DFT results

- magnesium tungstate (010) covered by tin(100): r2SCAN+rVV10 (remark: this method failed a lab check: a work of adhesion's change between two substrates) work of separation 0.38 J/m², work of adhesion (at most twice the metal's surface energy) 0.38 J/m², contact angle 111 degrees
- barium selenide (100) on a tellurium dioxide (101) substrate: r2SCAN+rVV10 work of separation 0.66 J/m², shortest distance across 2.69 Å, interface dipole -0.60 eV